First-principles data

formula	symmetry	system	functional	calculated Eg [eV]	experiment
Mg1 S1	Pm-3n	-	HSE	4.09	-
Br5 Li1 Pu1 Rb2	Cmc21	-	r2SCAN+rVV10	0.00	-
In1 V2 W1	P4/mmm	in the Ti2WIn lattice	HISS	0.00	-
C4H12Br4FeAs	F-43m	-	DFT-LDA	0.97	-
Fr2 O12 Ta1 Te3	R-3m	-	r²SCAN	0.00	-
Cd1 S4 Yb2	Fd-3m	-	HSEsol	1.98	optical gap 2.5 eV (spinel, approximate, optical absorption)
Al1 N1	I-43d	-	HSE	3.96	Al1 N1 (wurtzite, P63mc): band gap 6.28 eV (300 K)
La2In3AgS8	Imm2	-	r²SCAN	0.45	-
C6H9O9P3	P-1	-	HSE	4.98	-
Bi2 Co1 Cu1 O6	P21/c	-	HSE06+D3	1.73	-
Ca1 Sr1 Zn1	P4/nmm	-	r²SCAN	0.00	-
Cu1 Ir1 Ni1 Sr1	R3m	-	r²SCAN	0.00	-
C1 F1 O3 Tl3	P63/m	-	DD-RSH-CAM	4.77	-
Ba1 H2 O10 V2 Zn3	R-3m	-	GW (G0W0 from r2SCAN)	5.44	-
Sn3WO6	R-3	-	evGW0	1.40	-
HfSnPt2Se8	P2/m	+1.2% uniaxial strain along [100]	N12-SX	0.93	-
Mg3 N1 P1	R-3c	-	r²SCAN	2.09	-
Cs2 Np1 Pb1 S4	P2/m	-	HSE	1.81	-
beta-Al2TiO5	Cmcm	+1% uniaxial strain along [001]	DFT-LDA	2.97	-
As1 Eu4 S3	I4/mmm	-	HSE	0.00	-
CO2	P42/mnm	started as P41212	GW (G0W0 from HSE06)	10.99	-
NaGaO2	R-3m	+2% biaxial strain in the (0001) plane	r2SCAN+rVV10	3.80	-
Be1 Cd3 Te4	Cm	-	DD-r2SCANH+SOC	1.93	-
Br4 Gd4 Os1	C2/c	-	r2SCAN+rVV10	0.39	-